[WC] rhombohedral MoB3 (R-3m): conventional cell volume (hexagonal axes, 24 atoms) = 217.4 Å³, volume per atom = 9.057 Å³
[r2SCAN] orthorhombic Th3IrSe2 (Immm): conventional cell volume (12 atoms) = 325.1 Å³, volume per atom = 27.09 Å³
[r2SCAN+rVV10] trigonal Dy4O3Cl6 (P-31m): conventional cell volume = 570.4 Å³, number of formula units Z = 2
[PET-OMat-S (machine-learned potential)] CoIn2SnBi (P3m1): conventional cell volume = 127.4 Å³, number of atoms in the cell = 5
[PBEsol] monoclinic Mn4Hg2SeTe5 (Cm): conventional cell volume = 734.4 Å³, number of formula units Z = 2, volume per atom = 30.60 Å³
[HISS] Li4CuSi (P4/mmm): conventional cell volume (6 atoms) = 117.0 Å³
[r2SCAN] orthorhombic NbWC2 (Pmm2): conventional cell volume = 43.99 Å³, number of formula units Z = 1
[RPBE] Pd: conventional cell volume (4 atoms) = 63.07 Å³
[r2SCAN] Mn5RhPd2 (R-3m): conventional cell volume (hexagonal axes, Z = 3) = 353.8 Å³
[PBEsol] rhombohedral ZnIn2SiO6 (R-3): conventional cell volume (hexagonal axes, 30 atoms) = 311.5 Å³
[BEEF-vdW] CeCo3B2 (P6/mmm): conventional cell volume = 67.14 Å³, number of atoms in the cell = 6
[HISS+SOC] monoclinic Bi3AsS3 (P2_1/m) (remark: doubtful: it relaxed to a cell whose proportions differ from the given one's by over 8%): conventional cell volume = 403.4 Å³, number of formula units Z = 2
[LDA] InGa2Al2N5 (Cm): conventional cell volume = 229.2 Å³, number of atoms in the cell = 20, volume per atom = 11.46 Å³
[r2SCAN+rVV10] trigonal BaMg2N2 (P-3m1): conventional cell volume (5 atoms) = 77.85 Å³
[r2SCAN] MnPtSb (F-43m): conventional cell volume (Z = 4) = 239.8 Å³
[PBEsol] trigonal Hf3VAl2C2 (P3m1): conventional cell volume = 120.9 Å³, number of formula units Z = 1, volume per atom = 15.11 Å³
[HSEsol] monoclinic Cs2RbTlPd2S4 (Cm): conventional cell volume = 539.1 Å³, number of formula units Z = 2
[r2SCAN] Ti15OsS32 (Cm): conventional cell volume (Z = 2) = 1882 Å³, volume per atom = 19.60 Å³
[PBEsol] hexagonal Sr5Ca (P-62m): conventional cell volume (6 atoms) = 301.4 Å³
[r2SCAN+D3(BJ)-ATM] hexagonal MgScAu2Si2 (P-6m2): conventional cell volume = 103.6 Å³, number of atoms in the cell = 6, volume per atom = 17.27 Å³
[PBEsol] monoclinic SrMo2S6 (C2/m): conventional cell volume (Z = 2) = 409.5 Å³, volume per atom = 22.75 Å³
[PBEsol] tetragonal Nb3Mo2Pd (P4/mmm): conventional cell volume (6 atoms) = 97.96 Å³, volume per atom = 16.33 Å³
[EAM (force field)] monoclinic Cu4Ag4Al (Cm): conventional cell volume = 271.2 Å³, number of atoms in the cell = 18
[r2SCAN] tetragonal W4MoO12 (I4/mmm): conventional cell volume = 415.8 Å³, number of atoms in the cell = 34
[r2SCAN+rVV10] monoclinic ZrSnSiO6 (P2_1/c): conventional cell volume = 398.5 Å³, number of atoms in the cell = 36
[BLYP] AgPdSn2 (P4/mmm): conventional cell volume = 92.80 Å³, number of atoms in the cell = 4, volume per atom = 23.20 Å³
[RPBE] orthorhombic Sr2Bi2O5 (Pnma) (remark: it relaxed far from the starting structure): conventional cell volume = 923.8 Å³, number of formula units Z = 4
[PBEsol] CdZn4S4Se (R3m): conventional cell volume (hexagonal axes, 30 atoms) = 627.3 Å³
[r2SCAN] orthorhombic Hf3Ni6P5 (Pmmn): conventional cell volume = 362.6 Å³, number of atoms in the cell = 28, volume per atom = 12.95 Å³
[PBE] tetragonal CsInTe2 (I4/mcm): conventional cell volume = 670.4 Å³, number of atoms in the cell = 16
[PBEsol] FeB-type ZrGe: conventional cell volume = 146.8 Å³, number of atoms in the cell = 8, volume per atom = 18.35 Å³
[N12] tetragonal HfNbSn (I4/mmm): conventional cell volume (Z = 4) = 243.1 Å³